Computed values

formula & symmetry & method & result & observed \\
\hline
Na$_3$Co(CO$_3$)(PO$_4$) & P2$_1$ & r2SCAN+U & maximum local spin magnetic moment μ$_{spin}$ within a sphere 2.61 μ_B; E(best non-AM order) − E(best AM order) -2.3 meV per magnetic atom & - \\
MoOF & P3m1 & r2SCAN+U+rVV10 & maximum local spin magnetic moment μ$_{spin}$ within a sphere 1.73 μ_B & - \\
actinium magnesium manganese sulfide (Ac$_2$MgMnS$_5$) & Cmc2$_1$ & r²SCAN & maximum local spin magnetic moment μ$_{spin}$ within a sphere 4.08 μ_B; E(best non-AM order) − E(best AM order) -51 meV per magnetic atom & - \\
zinc blende MnTe & - & r2SCAN+rVV10 & maximum local spin magnetic moment μ$_{spin}$ within a sphere 4.34 μ_B & MnTe (NiAs type, P63/mmc): ordered moment 5 μB (for Mn) \\